1. Cu14GeSi (space group Amm2): r2SCAN energy above hull 52 meV/atom, cohesive energy 3.91 eV/atom, states at Fermi level 0.28 per eV per atom, unenhanced Sommerfeld coefficient 10.7 mJ/(mol K²), density 8.74 g/cm³